crystal  space group  functional  remark  result
Pd(AsF6)2  No. 2  r²SCAN+rVV10  -  unit cell volume 183.8 Å³; number of atoms in the cell 15
Cd4HgTe5  I-4  PET-MAD-S 1.6 (machine-learned potential)  -  unit cell volume (20 atoms) 705.1 Å³
HfTaZrSi6  No. 3  GGA-PBEsol  -  unit cell volume 138.3 Å³; number of formula units Z 1
PdH (palladium hydride)  No. 225  r²SCAN+rVV10  -  unit cell volume (8 atoms) 68.16 Å³; volume per atom 8.520 Å³
VRu2Zn  No. 63  r2SCAN meta-GGA  -  unit cell volume 211.7 Å³; number of atoms in the cell 16; volume per atom 13.23 Å³
NdTh2As4  No. 122  r2SCAN meta-GGA  -  unit cell volume (Z = 4) 705.3 Å³
RuFeAl2  No. 123  SevenNet-0 (machine-learned potential)  -  unit cell volume 51.41 Å³; number of atoms in the cell 4
MgHg2Zn2S5  No. 44  MACE-MPA-0 (machine-learned potential)  -  unit cell volume 466.7 Å³; number of formula units Z 2
fcc Fe  Fm-3m  EAM (force field)  not the ground state  unit cell volume 47.77 Å³; number of atoms in the cell 4
ScInO3  No. 148  GGA-PBEsol  -  unit cell volume (hexagonal axes) 365.3 Å³; number of atoms in the cell 30
Ga3Bi  No. 194  r2SCAN meta-GGA  doubtful: it relaxed to a cell whose proportions differ from the given one's by over 8%  unit cell volume 180.4 Å³; number of atoms in the cell 8
TiSi7C8  No. 156  DFT-LDA  -  unit cell volume (Z = 1) 168.0 Å³
Hf2V  No. 164  PET-OMat-S (machine-learned potential)  -  unit cell volume 118.2 Å³; number of formula units Z 2; volume per atom 19.70 Å³
Sn6SSe3Te2  No. 156  MACE-MPA-0 (machine-learned potential)  -  unit cell volume (12 atoms) 349.4 Å³
CdLuAlSe3Te  No. 1  r2SCAN meta-GGA  -  unit cell volume 213.9 Å³; number of formula units Z 1
K2O (dipotassium oxide)  No. 62  MACE-MPA-0 (machine-learned potential)  -  unit cell volume (Z = 4) 261.3 Å³